Calculated properties

With r2SCAN, we obtain for tetragonal CsThCo4Ge2P2 in P4/mmm, no. 123 a cell volume of 192.3 Å³ and a number of formula units Z of 1.
Calculations on cubic W-Al compound W3Al in Pm-3n, no. 223 with EAM (force field) yield a cell volume of 134.6 Å³ and a number of atoms in the cell of 8.